r²SCAN gives interstitial H in TaIrGe (P-62m) (remark: in a cell of 18 atoms) an interstitial hydrogen binding energy of -0.53 eV and an effective volume of one added hydrogen atom of 2.6 Å3. r2SCAN with HSE06 band edges gives O-site N in CoNbO4 (No. 12) (Wyckoff site 4i, x = 0.26, y = 0, z = 0.64) a no. of unpaired e⁻ (charge +1) of 0.00, a no. of unpaired e⁻ (charge 0) of 1 and a no. of unpaired e⁻ (charge -1) of 0.00. r²SCAN predicts that Hg3Zn3Se4Te2 (No. 8) (at 2 GPa) has a V/N of 27.0 Å³/atom. GGA-PBEsol predicts that KNa7Se4 (No. 215) has a conduction-band effective mass of 0.24 m₀. r2SCAN+rVV10 gives C6H8CaN2O8S2 (No. 2) a modulus of rigidity of 12.3 GPa, an elastic modulus of 32.2 GPa, a Poisson's ratio ν of 0.32, a calculated density of 1.99 g/cc, a bulk modulus (K) of 24.1 GPa and an elastic anisotropy (universal index) of 3.7. r2SCAN with HSE06 band edges predicts that a Ta antisite on the Mg site in magnesium ditantalate (MgTa2O6) (No. 136) (remark: further charges may be stable) has a (3+/2+) triple donor level above the valence band of 3.58 eV and a (3+/2+) triple donor level below the conduction band of 0.83 eV. r²SCAN predicts that silver zinc phosphate (AgZnPO4) (No. 173) has a formation energy from the elements of -1.77 eV per atom. r2SCAN+rVV10 gives C14H4N2O8Zn2 (No. 136) an E above hull of 201 meV atom⁻¹, a cohesive energy of 5.67 eV per atom and a calculated density of 1.54 g/cc. r2SCAN+U predicts that Ca2CoNb2O8 (No. 15) has a c-axis hole effective mass of 3.7 m₀ and a hole mass along the b-axis of 5.4 m₀. r²SCAN gives ScZrCSe (No. 164) an ωp of 2.55 eV, an RMS Fermi velocity of 4.18 ×10⁵ m/s, a ρλ of 33.6 ×10⁻¹⁶ Ω m², a smallest intraband plasma frequency of 0.70 eV, an ωp,max of 3.09 eV and a ρ × λ (best axis) of 23.0 ×10⁻¹⁶ Ω m². r2SCAN+rVV10 predicts that RbKCl2 (No. 166) has a conduction-band effective mass of 0.44 m₀. r2SCAN+rVV10 gives Sr3Sb2O (No. 63) a modulus of rigidity of 24.7 GPa, an elastic modulus of 62.0 GPa, a Poisson's ratio ν of 0.25, a calculated density of 4.94 g/cc, a bulk modulus (K) of 41.0 GPa and an elastic anisotropy (universal index) of 0.34. r2SCAN+rVV10 gives InSbTe3 (P21/m) an elastic stiffness constant C46 of 1.3 GPa. As measured, unstrained NiAl (CsCl structure, Pm-3m) has a band gap of 0 eV (metallic, no gap). HSEsol predicts that B2 nickel monoaluminide (No. 221) (sheared by +2.25% between the [001] and [110] axes) has a calculated electronic band gap of 0.00 eV. GGA-PBEsol predicts that Zr4InC2Se (No. 187) (remark: without LO-TO splitting) has an ω_max(Γ) of 573 cm^-1. r2SCAN+rVV10 gives Na2CdTe2 (Ibam) a V/N of 30.9 Å³/atom. r²SCAN predicts that Mo2AsP (No. 25) (1/1 SL) has a formation energy from the elements of -0.48 eV per atom. r²SCAN gives LaThN2 (No. 166) a variation of reflectance R with polarisation at 633 nm of 3 points. r2SCAN+U gives the (10-14) facet of huanghoite-(Ce) (BaCe(CO3)2F) (top layer O, then 2 O (out of CO2), a half layer of C, C (out of CO2), 2 O, F and O) a specific surface energy of 0.60 J/m^2. r²SCAN gives K2TiPoO6 (No. 225) a calculated density of 5.554 g/cc, a mean distance to the closest neighbouring atom of 2.150 Å, a unit-cell parameter a of 8.018 Å and a mean distance d_avg of the 6 nearest atoms from the Ti site of 1.970 Å. vdW-DF3-opt1 gives LaCuPt2Zn2 (No. 66) a formation energy from the elements of -0.66 eV per atom. r²SCAN gives ScTi2ZnN (No. 123) a mean-field ordering temperature of 71 K. r2SCAN+rVV10 gives Rb3PbCe2S6 (No. 12) a V/N of 29.1 Å³/atom. r²SCAN gives Ti4AuGeN2 (No. 187) an average Ti Bader charge of 1.52 e, an average Au Bader charge of -1.21 e, an average Ge Bader charge of -1.08 e and an average N Bader charge of -1.90 e. r²SCAN gives FeNi6Pd2 (No. 12) an elastic stiffness constant C46 of 1.5 GPa. r2SCAN+rVV10 predicts that Cs4ZnH6 (No. 8) has an E above hull of 57 meV atom⁻¹, a cohesive energy of 1.99 eV per atom and a calculated density of 3.58 g/cc. HSE06 predicts that K2PbPuTe4 (No. 10) has a calculated electronic band gap of 0.09 eV. r2SCAN+rVV10 with HSE06 band edges predicts that F on S's site in CsKZrS3 (C2/c) (site 4e at 0 0.79 0.25, in the growth that favours it most) (remark: further charges may be stable) has a formation energy (charge +1, Fermi level at VBM) of -1.78 eV and a formation energy (charge 0, Fermi level at VBM) of 0.41 eV. GGA-PBEsol predicts that AgLiZnTe2 (No. 156) has a conduction-band effective mass of 0.07 m₀. HISS gives WNi3 (No. 223) a V/N of 11.5 Å³/atom. GGA-PBEsol gives Ca-site Zn in Ca3AlO (No. 221) (1 in every 24 substituted) (remark: doubtful) a substitution energy of 1.79 eV. r²SCAN predicts that RhCuZn2 (No. 139) has a width of the photon-energy range with hyperbolic dispersion of 0.00 eV and a ⟨ε2^inter⟩ (800–2500 nm) of 21.